| formula | symmetry | system | method | remark | result |
|---|---|---|---|---|---|
| BaSc$_{2}$Si$_{3}$O$_{10}$ | P2$_{1}$/m | barium vacancy, in the growth that favours it most | r²SCAN with HSE06 band edges | further charges may be stable | formation energy in the +1 charge state with the Fermi level at the valence band maximum 4.09 eV; formation energy in the 0 charge state with the Fermi level at the valence band maximum 5.02 eV; formation energy in the -1 charge state with the Fermi level at the valence band maximum 5.41 eV; formation energy in the -2 charge state with the Fermi level at the valence band maximum 7.41 eV |
| ordered CuGa$_{0.5}$Al$_{0.5}$SeS | C2 | sulfur vacancy, in the growth that favours it most | r²SCAN with HSE06 band edges | - | formation energy in the +2 charge state with the Fermi level at the valence band maximum 1.27 eV; formation energy in the +1 charge state with the Fermi level at the valence band maximum 2.59 eV; formation energy in the 0 charge state with the Fermi level at the valence band maximum 1.97 eV; formation energy in the -1 charge state with the Fermi level at the valence band maximum 3.51 eV; formation energy in the -2 charge state with the Fermi level at the valence band maximum 5.39 eV; formation energy in the -3 charge state with the Fermi level at the valence band maximum 7.84 eV |